First-principles data

According to r²SCAN with HSE06 band edges, a Liᵢ center in Ti₂O₉P₂ (P1̄, triclinic) (in the growth limit that most favours this defect) (remark: further charges may be stable) has a formation energy (charge +1, Fermi level at VBM) of -2.69 eV and a formation energy (charge 0, Fermi level at VBM) of 0.80 eV.
According to DFT (r2SCAN), VNb₂Sb (P4₂/mmc, tetragonal) has a plasma energy of 1.93 eV, a Fermi velocity v_F (rms) of 2.34 ×10⁵ m/s, a bulk resistivity × electron mean free path of 34.6 ×10⁻¹⁶ Ω m², a lowest free-carrier plasma energy of 1.87 eV, a plasma frequency along the direction where it is highest of 2.05 eV and a product of bulk resistivity and mean free path (ρ_0λ) along the optimal axis of 29.4 ×10⁻¹⁶ Ω m².
At the DFT (r2SCAN) level, Ta₂MgB₆ (P6/mmm, hexagonal) shows a G of 242 GPa, an E-modulus of 557 GPa, a Poisson ratio of 0.15, a ρ_calc of 9.17 g/cm3, a B of 263 GPa and a universal anisotropy index A^U of 0.10.
At the DFT-PBEsol level, a Sb_Ni center in CrB-type NiB (substituted fraction x = 1/12) shows a density of states N(E) averaged over approximately E_F ± 0.4 eV of 0.458 states/eV per atom.
At the DFT (r2SCAN) level, Cu₃Hf₅ (P4/mmm, tetragonal) shows a bulk modulus B_0 of 126 GPa.
At the r²SCAN+rVV10 level, Zn₃TeSe₂ (Cc, monoclinic) shows an elastic stiffness constant C44 of 24.6 GPa, an elastic stiffness constant C55 of 24.4 GPa, an elastic stiffness constant C66 of 31.7 GPa, an elastic stiffness constant C15 of 10.0 GPa, an elastic stiffness constant C25 of -10.0 GPa and an elastic stiffness constant C35 of -0.1 GPa.
According to r²SCAN+U, V₃MnO₈ (Cm, monoclinic) has a net magnetic moment μ of 0.50 μB per atom.
According to DFT (r2SCAN), Al₅Ir (I4/mcm, tetragonal) has a reflectance at 450 nm of 51 %, a reflectance at 550 nm of 53 %, a reflectance at 633 nm of 52 % and a reflectance at 650 nm of 52 %.
At the DFT (LDA) level, a (0001)-oriented Nb₃Ta₄ surface (R3̄m, rhombohedral) (thickness t = 19.8 Å) shows a density of states N(E) averaged over approximately E_F ± 0.2 eV of 1.314 states/eV per atom.
At the DFT (r2SCAN) level, KIF₄ (I4/mcm, tetragonal) shows a principal EFG component V_zz at the K site of 1.39 ×10²¹ V/m², an asymmetry parameter η of the K EFG tensor of 0.00, a magnitude of e²qQ/h at the K site of 2.03 MHz, a highest NQR transition frequency for K of 1.01 MHz, a principal EFG component V_zz at the I site of -229 ×10²¹ V/m² and an asymmetry parameter η of the I EFG tensor of 0.00.
According to DFT (r2SCAN), VTiS₂ (P3̄m1, trigonal) has a ρ_calc of 4.32 g/cm3, a decomposition energy ΔE_d (compound minus competing phases) of 65 meV/atom, a cohesive energy E_c of 5.24 eV atom⁻¹ and a density of states at the Fermi energy of 0.23 per eV per atom.
At the DFT (r2SCAN) level, a (0001)-oriented Ir₂Ba₃O₉ surface (R3m, rhombohedral) shows a specific surface energy of 0.43 J/m^2.